Calculated properties

At the r2SCAN level, Sr2Rh3Sb in P63/mmc, hexagonal shows a volume-specific absorption cross-section σ_abs/V of a small sphere in H₂O (400–700 nm) of 20 μm²/μm³ and a volume-specific absorption cross-section σ_abs/V of a small sphere in H₂O (700–1350 nm) of 6.0 μm²/μm³.
According to r2SCAN, the ScNb5C6(110) surface in P4/mmm, tetragonal has a work function of 3.69 eV.
According to r²SCAN+rVV10 shifted to the HSE06 gap, K2ZrAs2 in Ibam, orthorhombic has a computed energy difference ΔE (absorption onset minus band gap) of 0.24 eV, a photon energy hν at the 10 per micron onset of direct absorption of 1.61 eV, a direct contribution to the absorption coefficient at 589 nm of 17 per μm and an ideal solar conversion efficiency of a 0.5 micron thick PV cell without phonon-assisted absorption of 27.7 %.
According to r²SCAN+rVV10, V2MoSeTe5 in Cm, monoclinic has a magnetization M of 0.22 μB per atom.
At the r²SCAN+U level, Cu3CdFe4O12 in Im-3, cubic shows a bulk modulus of 204 GPa.
According to B3LYP, Pb7PdZr8O24 in Cm has a ρ_calc of 7.40 g/cc and a formation energy with respect to competing phases of 96 meV/atom.
At the r2SCAN level, NaAg2Be2F7 in R32, rhombohedral shows a DOS effective mass md* of the conduction band of 0.82 m_0, a conduction band effective density of states Nc at 300 K of 1.9e+19 cm⁻³, a hole eff. mass of 23 m_0, a mdh* of 23 m_0, a VB effective density of states at 300 K of 2.8e+21 cm⁻³ and a ΔE(VB1–VB2) of 0.00 eV.
According to HSE06, LiGaTi2N4 in I-4, tetragonal has a computed band gap of 3.11 eV.
According to r²SCAN+rVV10, C13H22N2O in P-1, triclinic has a bulk modulus of 12 GPa.
At the r2SCAN level, AgW3O9F in Cc, monoclinic shows an energy above the convex hull of 8 meV/atom, a cohesive energy of 5.95 eV per atom, a ρ_calc of 7.27 g/cc and a formation enthalpy with spin-orbit coupling of -2.134 eV per atom.
At the HSE06 level, Sn3Si5 in P-43m shows an E_form of 0.15 eV per atom.
At the r2SCAN level, HfAu2 in P6222, hexagonal shows an E_form of -0.58 eV per atom.